{"compound": "CaIrO3 (calcium iridate)", "space_group": "Cmcm", "system": "(011) face", "method": "r2SCAN", "E_vac − EF [eV]": 4.92}
{"compound": "CaAu2(SO4)4", "space_group": "C2/m", "method": "r2SCAN", "CBM effective mass [m_e]": 17.00}